First-principles data

DFT-HSE06 run on amorphous ZrO2, Zr-site La, site-averaged (remark: this method missed its lab check; a learned potential made the glass) finished: Et − EV, vertical transition 0 → -1 = 2.67 eV, vertical CTL (0 → -1) depth from the CBM = 2.53 eV
DFT-r2SCAN run on Zn2K2RbF7 (I4/mmm) finished: absolute value of eQV_zz/h at the potassium nucleus = 1.50 MHz, position of the highest-frequency peak in the potassium NQR spectrum = 0.752 MHz, Vzz(Zn) = -1.11 ×10²¹ V/m², quadrupole asymmetry parameter for zinc = 0.00, absolute value of eQV_zz/h at the zinc nucleus = 3.27 MHz, position of the highest-frequency peak in the zinc NQR spectrum = 0.981 MHz
DFT-r2SCAN run on In4CuPd (I422) finished: reflectivity at 450 nm = 69 %, reflectivity at 550 nm = 69 %, reflectivity at 633 nm = 69 %, reflectivity at 650 nm = 70 %
DFT-HSE06 run on Cu2HgSiSeS3 (Pmn2_1), chemically disordered alloy finished: calculated bandgap energy = 1.5 eV
DFT-r2SCAN run on Al2AgIr2CrTi2 (P-4m2) finished: absolute value of eQV_zz/h at the aluminum nucleus = 2.23 MHz, position of the highest-frequency peak in the aluminum NQR spectrum = 0.620 MHz
DFT-PBEsol run on 6H-SiC (P63mc), +1.6% biaxial strain in the (0001) plane finished: strain energy = 9.436 meV/atom, mean in-plane stress (negative in compression) = 8.922 GPa
DFT-r2SCAN run on GaCr4V (C2/m) finished: mean Bader effective charge QB of V = 0.48 e, mean Bader effective charge QB of Cr = 0.03 e, mean Bader effective charge QB of Ga = -0.62 e
r²SCAN+rVV10 run on ReWScO8 (P3m1) finished: electron occupation of the 3d subshell per scandium atom = 1.1, VBM-referenced center of mass of the occupied Sc 3d partial DOS = -2.94 eV, electron occupation of the 5d subshell per tungsten atom = 3.1, VBM-referenced center of mass of the occupied W 5d partial DOS = -3.28 eV, electron occupation of the 5d subshell per rhenium atom = 3.8, VBM-referenced center of mass of the occupied Re 5d partial DOS = -4.93 eV
DFT-PBEsol run on Ag3SeF2 (Immm) (remark: without LO-TO splitting) finished: highest phonon wavenumber at q = 0 (without LO–TO splitting) = 241 1/cm
DFT-r2SCAN run on Mg8RuIn2 (Immm) finished: reflectivity at 450 nm = 67 %, reflectivity at 550 nm = 64 %, reflectivity at 633 nm = 62 %, reflectivity at 650 nm = 61 %
DFT-HSE06 run on PuCeO4 (R-3m) finished: calculated minimum direct energy gap = 2.88 eV
r²SCAN+U run on Ti4La3BaO12 (P1) finished: pressure coefficient of the band gap dE_g/dP = -25.6 meV/GPa, calculated slope of Eg versus the natural logarithm of volume = 4.20 eV, slope of ln(magnetic moment) vs. ln(volume) = 0.53, modulus of hydrostatic compression = 164 GPa
DFT-r2SCAN run on La3NiCu3 (Imm2) finished: ρλ along the worst axis = 19.3 ×10⁻¹⁶ Ω m²
r²SCAN+U run on Na3FeO3 (P21/c) finished: electron effective mass along a direction 13° from [001] = 0.55 mₑ, electron effective mass at 13° from the normal to the bc plane = 0.57 mₑ, me*[010] = 0.58 mₑ
DFT-r2SCAN run on RhPd2Te2 (Ibam) finished: dNN(Rh–Te) = 2.59 Å, dNN(Pd–Te) = 2.63 Å
r²SCAN with HSE06 band edges run on Al2O3 (Pbcn), interstitial Li (remark: further charges may be stable) finished: unpaired-electron count n_unp at a net charge of +1 = 0.00, unpaired-electron count n_unp at a net charge of 0 = 1